We ran r2SCAN on alpha-Sn and found that its unit cell volume is 283.2 Å³ and its number of atoms in the cell is 8.
We ran HSE06 on Rb2LaYO4 (P2/m) and found that its volume of the conventional unit cell is 147.1 Å³, its number of formula units Z is 1 and its volume per atom is 18.39 Å³.
We ran r²SCAN+rVV10 on SiHSeF (Pm) and found that its cell volume is 73.92 Å³ and its number of formula units Z is 1.
We ran HSEsol on CdTe (Pbca) and found that its conventional cell volume is 571.8 Å³ and its number of formula units Z is 8.
We ran r²SCAN+rVV10 on Cs2CdZnSb2 (Ibam) and found that its volume of the conventional unit cell is 818.4 Å³ and its number of formula units Z is 4.
We ran r2SCAN on Ba3MgNb2O9 (P-3m1) and found that its unit-cell volume is 205.4 Å³ and its number of atoms in the cell is 15.
We ran r2SCAN on ZrSnO4 (Cmmm) and found that its volume of the conventional unit cell (36 atoms) is 450.0 Å³.
When Al3Ga5Si4O20 (P1) is calculated with r2SCAN, the conventional cell volume (32 atoms) is 361.1 Å³ and the volume per atom is 11.29 Å³.
When BaPtBiO6 (P312) is calculated with SevenNet-l3i5 (machine-learned potential), the unit-cell volume is 153.8 Å³ and the number of formula units Z is 1.
When Rb2LiIrF6 (Fm-3m) is calculated with PET-OMAD-S (machine-learned potential), the unit cell volume (40 atoms) is 557.3 Å³.
When YInGa2Al2As6 (Cm) is calculated with MACE-MPA-0 (machine-learned potential), the unit cell volume is 626.9 Å³, the number of atoms in the cell is 24 and the volume per atom is 26.12 Å³.
When Na2V3O6 (C2/m) is calculated with PBE, the volume of the conventional unit cell is 238.9 Å³, the number of formula units Z is 2 and the volume per atom is 10.86 Å³.
We ran MS2 on Ba2TiSnO6 (Fm-3m) and found that its unit cell volume (40 atoms) is 535.4 Å³.
We ran PBEsol on Li12Mn4SO11 (Amm2) (remark: not the ground state) and found that its unit cell volume (Z = 2) is 586.2 Å³.
We ran PBEsol on Lu2Pt8GaSb (R3m) and found that its unit cell volume (hexagonal axes) is 633.9 Å³ and its number of atoms in the cell is 36.
We ran HISS on Co2In3 (P-3m1) (remark: doubtful) and found that its unit cell volume is 99.61 Å³ and its number of formula units Z is 1.
We ran PET-OMat-S (machine-learned potential) on Fe2RuSn3 (Imma) and found that its cell volume V (24 atoms) is 448.4 Å³.
We ran SevenNet-l3i5 (machine-learned potential) on In3As2Sb (Cm) and found that its cell volume (Z = 4) is 764.2 Å³.
When Y2OS2 (P2_1/c) is calculated with PBEsol, the unit cell volume is 372.9 Å³ and the number of formula units Z is 4.
When CaPdNiP2 (I-4m2) is calculated with r2SCAN, the unit-cell volume (10 atoms) is 154.3 Å³ and the volume per atom is 15.43 Å³.
When LaScNi4In2 (P-6m2) is calculated with r²SCAN+rVV10+SOC, the unit cell volume is 139.6 Å³ and the number of formula units Z is 1.
When GeO2 (Pccn) is calculated with PBEsol, the unit-cell volume is 393.1 Å³ and the number of formula units Z is 8.
When KAcNb2O6 (P4/mmm) is calculated with r2SCAN, the volume of the conventional unit cell (Z = 1) is 133.8 Å³ and the volume per atom is 13.38 Å³.
When Sc2Co (I4/mcm) is calculated with LDA, the unit cell volume is 205.9 Å³ and the number of atoms in the cell is 12.